formula	symmetry	case	theory	remark	result	measured
CdZnSeTe	Cc	(010) surface, 12.9 Å film	hybrid DFT (HSE06)	-	surface ionization energy 6.0 eV	-
YAlO3	Cmcm	(100) surface, ending in 2 O over Y, from the bulk band edges	hybrid DFT (HSE06)	-	surface ionization energy 6.6 eV	-
(010) RbK2Cl3 surface	Immm	12.7 Å thick layer	DFT (PBEsol)	-	surface ionization energy 6.2 eV	-
InAlBP$_3$(110)	Pmn2$_1$, #31	10.5 Å thin film	hybrid DFT (HSE06)	-	surface ionization energy 5.2 eV	-
BaLu$_2$O$_4$(001)	Pnma, #62	top layer O, then BaO, from the bulk band edges	DFT (r2SCAN)	-	surface ionization energy 4.8 eV	-
Nb2O5	C2	(001) surface, ending in O over Nb, from the bulk band edges	DFT (r2SCAN)	-	surface ionization energy 9.0 eV	Nb2O5 (phase not stated): surface ionisation energy 7.79 eV
Se$_3$S(100)	C2, #5	-	r2SCAN+rVV10	-	surface ionization energy 5.5 eV	-
Cs$_2$PdTe$_2$(010)	Immm, #71	16.4 Å thin film	DFT (r2SCAN)	-	surface ionization energy 4.0 eV	-
RhGaSe$_3$	-	point defect V$_\text{Rh}^{×}$ in a sheet, 20-atom supercell	hybrid DFT (HSE06)	doubtful: the run may have ended in a false, metastable or unconverged electronic or spin state	ionization energy 6.0 eV	-
Sr$_3$BiP(100)	Pnma, #62	top layer 2 Sr, then Bi, from the bulk band edges	hybrid DFT (HSE06)	-	surface ionization energy 2.6 eV	-
ordered GaSb$_{0.125}$As$_{0.875}$(110)	F$\bar{4}$3m, #216	top layer Ga$_4$As$_4$, then Ga$_4$SbAs$_3$, from the bulk band edges	hybrid DFT (HSE06)	-	surface ionization energy 5.1 eV	-
KYO$_2$(10$\bar{1}$1)	R$\bar{3}$m, #166	top layer a half-occupied layer of K, then O, from the bulk band edges	DFT (r2SCAN)	-	surface ionization energy 3.9 eV	-